Computed values

According to r2SCAN, orthorhombic manganese niobium nitride (MnNb$_{2}$N$_{3}$) (Cmcm) has a unit-cell volume (96 atoms) of 1014 Å³.
According to r2SCAN, orthorhombic Zr-Pd-Zn compound Zr$_{3}$Pd$_{2}$Zn$_{4}$ (Cccm) has a unit-cell volume of 599.0 Å³, a number of atoms in the cell of 36 and a volume per atom of 16.64 Å³.
According to MACE-MPA-0 (machine-learned potential), La2NiVO6 (P4/mmm) has a unit-cell volume of 120.8 Å³ and a number of atoms in the cell of 10.
At the PBEsol level, monoclinic Ti$_{8}$VReOs$_{2}$B$_{12}$ (P2/m) shows a unit-cell volume of 235.4 Å³ and a number of atoms in the cell of 24.
According to PBEsol, trigonal tantalum molybdenum nitride (TaMoN$_{2}$) (P3m1) has a unit-cell volume (8 atoms) of 81.88 Å³.
At the HSE06 level, Ca3BeV12O32 (Cm) shows a unit-cell volume of 1300 Å³ and a number of atoms in the cell of 96.
At the PBEsol level, hexagonal Na$_{3}$I$_{2}$Br (P$\bar{6}$m2) shows a unit-cell volume (6 atoms) of 185.4 Å³.
According to HSE06, orthorhombic lanthanum gold sulfide (LaAuS$_{2}$) (Pmma) has a unit-cell volume (Z = 2) of 203.6 Å³.
According to r2SCAN, tetragonal Cr-Pt-Zn compound CrPt$_{2}$Zn (P4/mmm) has a unit-cell volume of 57.20 Å³, a number of formula units Z of 1 and a volume per atom of 14.30 Å³.
At the SevenNet-l3i5 (machine-learned potential) level, Ti2Ni2GaBi (I-42d) shows a unit-cell volume (24 atoms) of 415.1 Å³.
According to PBE+D3(BJ), monoclinic Ga$_{2}$SeTe$_{2}$ (C2/m) has a unit-cell volume of 521.5 Å³ and a number of atoms in the cell of 20.
At the r2SCAN+rVV10 level, marcasite CrSb$_{2}$ shows a unit-cell volume (Z = 2) of 138.4 Å³.
According to HSE06, monoclinic cerium thorium oxide (Ce$_{3}$Th$_{4}$O$_{14}$) (C2/m) has a unit-cell volume (Z = 2) of 583.4 Å³.
According to PET-OMat-S (machine-learned potential), Ca2Ni4AgSb3 (P-4m2) has a unit-cell volume of 194.3 Å³ and a number of atoms in the cell of 10.
According to PET-OMAD-S (machine-learned potential), tetragonal strontium aluminum telluride (SrAl$_{2}$Te$_{4}$) (I422) has a unit-cell volume of 446.8 Å³ and a number of formula units Z of 2.
At the OFR2 level, La2Al3Ge (Pmm2) shows a unit-cell volume (Z = 1) of 144.1 Å³ and a volume per atom of 24.01 Å³.